* IrPtAl2 [P4/mmm]: PET-OMat-S (machine-learned potential) unit-cell volume (Z = 1) 57.05 Å³
* GeF4 [No. 217]: MACE-MPA-0+D3(BJ) (machine-learned potential) unit-cell volume (Z = 2) 175.0 Å³
* Al3As2Sb [Imm2]: PET-MAD-S 1.6 (machine-learned potential) unit-cell volume 299.9 Å³, number of formula units Z 2
* RuFe2Pt [P4/mmm]: PBE (remark: not the ground state; doubtful: it relaxed to a cell whose proportions differ from the given one's by over 8%) unit-cell volume (Z = 1) 54.76 Å³, volume per atom 13.69 Å³
* TiSi [No. 225]: PET-MAD-S 1.6 (machine-learned potential) unit-cell volume 129.3 Å³, number of formula units Z 4
* 1T-GeS2 [P-3m1]: LDA unit-cell volume (Z = 1) 56.35 Å³, volume per atom 18.78 Å³
* Na3AgI3Br [Pm-3m]: HSE06 unit-cell volume 248.0 Å³, number of formula units Z 1, volume per atom 31.00 Å³
* SnSi2O6 [No. 21]: PBE unit-cell volume 295.9 Å³, number of atoms in the cell 18
* KNa5As2 [Immm]: WC unit-cell volume 493.7 Å³, number of atoms in the cell 16, volume per atom 30.85 Å³
* Al3GaAs4 [No. 10]: SCAN+rVV10 unit-cell volume 145.6 Å³, number of formula units Z 1
* AlZnPdY [No. 216]: MACE-MPA-0 (machine-learned potential) unit-cell volume (Z = 4) 294.8 Å³
* Ga2NP [No. 26]: r²SCAN unit-cell volume 123.1 Å³, number of atoms in the cell 8
* C21H21ClO3Sn [No. 146]: r2SCAN+rVV10 unit-cell volume (hexagonal axes) 1417 Å³, number of atoms in the cell 141
* CrCuP2S6 [No. 5]: rev-vdW-DF2 unit-cell volume 376.6 Å³, number of atoms in the cell 20
* zinc-blende Si0.5Ge0.5: PBEsol unit-cell volume 171.6 Å³, number of atoms in the cell 8
* AgPO3 [No. 62]: r²SCAN unit-cell volume 277.2 Å³, number of formula units Z 4
* ScTi4Fe5 [P4/mmm]: r²SCAN unit-cell volume (Z = 1) 130.8 Å³, volume per atom 13.08 Å³
* InAuMn2 [No. 123]: MACE-MPA-0 (machine-learned potential) unit-cell volume (4 atoms) 68.42 Å³
* ZrCl4 [No. 121]: PET-OMAD-S+D3(BJ) (machine-learned potential) unit-cell volume 288.9 Å³, number of formula units Z 2
* YAgTe2 [No. 113]: HSE06 unit-cell volume 238.8 Å³, number of formula units Z 2
* CSn4 [I41/amd]: r²SCAN unit-cell volume 534.6 Å³, number of atoms in the cell 20
* NbTa2LiO8 [No. 8]: PBEsol unit-cell volume (24 atoms) 318.4 Å³
* ZrTiAg [Cm]: EAM (force field) unit-cell volume (Z = 2) 117.4 Å³
* KTaOBr4 [C2]: r2SCAN+rVV10 unit-cell volume 374.5 Å³, number of formula units Z 2